DFT results

r²SCAN predicts that ScTaRu2 (Pmma) has a magnitude of the Ta quadrupole coupling constant of 490 MHz and a highest-frequency Ta NQR line of 104 MHz. r²SCAN predicts that the (001) surface of Ir2ZrSi (Pnma) has a surface energy σ of 2.23 J/m^2.